TiMnCo4Pb2 (P4/nmm) | PBEsol (remark: another spin order may be lower) | magnetic moment 7.04 μB per formula unit
Ti3VIn2 (P-3m1) | r2SCAN | magnetic moment 0.81 μB per formula unit